Calculated properties

r2SCAN+rVV10 gives UB₂O₆ (uranyl metaborate) in C2/c, monoclinic a cell volume V (Z = 4) of 447.8 Å³. PET-MAD-S 1.6 (machine-learned potential) predicts that AlB₂N₂Sb in P3m1, trigonal has a cell volume V of 68.24 Å³, a number of formula units Z of 1 and a volume per atom of 11.37 Å³. DFT-PBEsol predicts that Mn₄ZrTa in F4̄3m, cubic has a cell volume V of 319.0 Å³, a number of atoms in the cell of 24 and a volume per atom of 13.29 Å³. r2SCAN+rVV10 predicts that Se₁₁S in C2, monoclinic has a cell volume V of 639.6 Å³, a number of formula units Z of 2 and a volume per atom of 26.65 Å³.